Computed values

Q: What does r2SCAN+rVV10 give for Pm-3m HoMg(100) on Pnma Sb2Se3(100) (remark: this method failed a lab check: work of separation)?
A: The W_sep is 3.84 J/m^2.

Task: estimate the r2SCAN+rVV10 result for SrNbO3(010) on top of fcc Co(100).
Answer: W_sep 2.57 J/m^2, shortest interatomic distance across the interface 2.24 Å and work function of SrNbO3 minus that of Co -2.67 eV

Q: What does r2SCAN+rVV10 give for FePt(001) on top of NaCl(100) (remark: this method failed a lab check: work of separation)?
A: The W_sep is 0.527 J/m^2.

Q: What does r2SCAN+rVV10 give for Fm-3m Ca(110) on C2 Ni5Ge3(100)?
A: The W_sep is 2.61 J/m^2, the shortest interatomic distance across the interface is 2.65 Å and the work function of Ca minus that of Ni5Ge3 is -1.89 eV.

Q: What does r2SCAN+rVV10 give for In(110) on top of ScNi2(100)?
A: The W_sep is 2.74 J/m^2, the shortest interatomic distance across the interface is 2.56 Å and the work function of In minus that of ScNi2 is -0.176 eV.

Q: What does r2SCAN+rVV10 give for P-6m2 ZrTe(11-20) on P3121 Te(10-10) (remark: this method failed a lab check: work of separation)?
A: The W_sep is 1.10 J/m^2.

Q: What does r2SCAN+rVV10 give for Zr5Si3(10-10) on top of CaS(100) (remark: this method failed a lab check: work of separation)?
A: The W_sep is 1.33 J/m^2.

Task: estimate the r2SCAN+rVV10 result for cubic GaN(110) on top of La2Zr2O7(110).
Answer: W_sep 1.01 J/m^2, shortest interatomic distance across the interface 1.89 Å and interface dipole (ID) 0.90 eV